We ran hybrid DFT (HSE06) on KAsSeS (space group Cc) and found that its calculated band gap E_g is 2.3 eV.